Computed values

## orthorhombic CuC$_6$N$_2$H$_4$SCl (space group Ima2, orthorhombic)
r²SCAN+rVV10 results
E above hull: 294 meV/atom
energy of cohesion: 4.94 eV per atom
mass per unit volume: 2.24 g cm⁻³

## MgBe2S3 (space group Cc)
r2SCAN meta-GGA results
E above hull: 66 meV/atom
energy of cohesion: 4.34 eV per atom
mass per unit volume: 2.27 g cm⁻³

## monoclinic CuLa$_2$MnO$_6$ (space group C2/m, monoclinic)
r²SCAN+U results
E above hull: 0.0 meV/atom
mass per unit volume: 6.92 g cm⁻³

## triclinic CuF$_6$FeFr (space group P1, triclinic)
r²SCAN+U results
E above hull: 0.0 meV/atom
mass per unit volume: 5.32 g cm⁻³
DFT+SOC formation energy: -2.511 eV per atom